Simulation summary

Q: What does r²SCAN+rVV10 give for CsK4AuBi2 (P63/mmc)?
A: The cell volume V is 670.9 Å³, the number of formula units Z is 2 and the volume per atom is 41.93 Å³.

Task: estimate the DFT (PBEsol) result for In2Al3N5 (I-4m2).
Answer: volume of the conventional unit cell 245.9 Å³ and number of atoms in the cell 20

Task: estimate the r²SCAN+rVV10 result for Cu3Ga3Al2P2Se6 (I-43m).
Answer: unit cell volume (64 atoms) 1350 Å³

Task: estimate the DFT (r2SCAN) result for YPt2GaGe (P4/nmm).
Answer: cell volume (Z = 2) 183.4 Å³

Task: estimate the MACE-MPA-0 (machine-learned potential) result for Sc5Bi3SbTe (Cm).
Answer: unit cell volume 533.3 Å³ and number of formula units Z 2

Q: What does DFT (LDA) give for MgScHf2N (P4/mmm)?
A: The conventional cell volume (5 atoms) is 84.51 Å³.

Q: What does PBE+U give for Eu4OI6 (P63mc)?
A: The volume of the unit cell is 787.8 Å³, the number of formula units Z is 2 and the volume per atom is 35.81 Å³.

Task: estimate the DFT (r2SCAN) result for MgZn3Te4 (P-43m).
Answer: unit cell volume 239.0 Å³, number of atoms in the cell 8 and volume per atom 29.87 Å³

Q: What does r²SCAN+rVV10 give for CsPt2Te3 (P-3m1)?
A: The cell volume V (Z = 2) is 398.4 Å³.

Q: What does DFT (PBEsol) give for CaNi2PtAl2 (Cmmm)?
A: The conventional cell volume (12 atoms) is 185.9 Å³.

Task: estimate the EAM (force field) result for TaMoFe4 (P-3m1).
Answer: volume of the conventional unit cell (12 atoms) 157.1 Å³

Q: What does hybrid DFT (HSE06) give for NaS (R3m)?
A: The volume of the conventional unit cell (hexagonal axes, 12 atoms) is 273.2 Å³.

Q: What does r²SCAN+U give for Li2CoRhO4 (Pmc21)?
A: The cell volume V is 150.1 Å³ and the number of formula units Z is 2.

Q: What does DFT (PBEsol) give for Sr4PtAu (P4/mmm)?
A: The unit-cell volume (Z = 1) is 202.7 Å³.

Q: What does DFT (r2SCAN) give for CoAl2 (P4/mmm)?
A: The unit cell volume (Z = 1) is 43.89 Å³.

Q: What does Stillinger-Weber (force field) give for Hg6S5Se (Cm)?
A: The volume of the unit cell is 614.3 Å³ and the number of formula units Z is 2.

Task: estimate the N12 result for Sr2Pd (Fm-3m).
Answer: unit cell volume 412.1 Å³ and number of formula units Z 4

Q: What does PET-OMat-S+D3(BJ) (machine-learned potential) give for Li2HgSiS2Se2 (Fmm2)?
A: The unit-cell volume (32 atoms) is 691.6 Å³.

Q: What does PET-OMat-S (machine-learned potential) give for LaY2In3Se6 (C2/c)?
A: The volume of the conventional unit cell is 1441 Å³ and the number of formula units Z is 4.

Q: What does DFT (r2SCAN) give for La2Pd2Al (C2/c)?
A: The volume of the unit cell is 464.8 Å³, the number of formula units Z is 4 and the volume per atom is 23.24 Å³.

Task: estimate the r²SCAN+rVV10 result for Sc2GeSe (R-3m).
Answer: conventional cell volume (hexagonal axes) 248.0 Å³ and number of atoms in the cell 12

Task: estimate the DFT (r2SCAN) result for Mn2Co3Ga (Immm).
Answer: unit cell volume (24 atoms) 274.8 Å³

Q: What does DFT (PBEsol) give for HfTaSi2 (R-3m)?
A: The conventional cell volume (hexagonal axes) is 210.4 Å³ and the number of atoms in the cell is 12.

Task: estimate the DFT (PBEsol) result for YSc (P-6m2).
Answer: volume of the conventional unit cell (Z = 1) 54.76 Å³